Calculated properties

formula & symmetry & functional & result \\
\hline
Ru4GeSi & #187 & DFT-PBEsol & conventional cell volume 80.29 Å³; number of formula units Z 1 \\
Hf3S5Te & R3 & PET-OMat-S+D3(BJ) (machine-learned potential) & conventional cell volume (hexagonal axes, 27 atoms) 627.2 Å³ \\
AlZnCoTi & #216 & r2SCAN+rVV10 & conventional cell volume (Z = 4) 208.3 Å³ \\
BaLi4As2 & #166 & DFT-r2SCAN & conventional cell volume (hexagonal axes) 431.5 Å³; number of formula units Z 3 \\
Al4ScY3 & #229 & DFT-PBEsol & conventional cell volume (Z = 2) 346.9 Å³ \\
IrTeCl & Pmn21 & r2SCAN+D4 & conventional cell volume 137.7 Å³; number of atoms in the cell 6 \\
Ga3InPAs3 & #25 & DFT-PBEsol & conventional cell volume 186.3 Å³; number of formula units Z 1; volume per atom 23.28 Å³ \\
Hf2NaCl6 & #162 & DFT-PBEsol & conventional cell volume 214.1 Å³; number of atoms in the cell 9 \\
InAuLaGe2 & #119 & r2SCAN+D3(BJ)-ATM & conventional cell volume 220.9 Å³; number of atoms in the cell 10 \\
CaGeF6 & #166 & DFT-r2SCAN & conventional cell volume (hexagonal axes) 276.2 Å³; number of atoms in the cell 24 \\
Al8Sn & I4/mmm & DFT-r2SCAN & conventional cell volume 308.5 Å³; number of atoms in the cell 18; volume per atom 17.14 Å³ \\
Ag2ZnSiS4 & #42 & DFT-HSE06 & conventional cell volume (Z = 4) 672.4 Å³ \\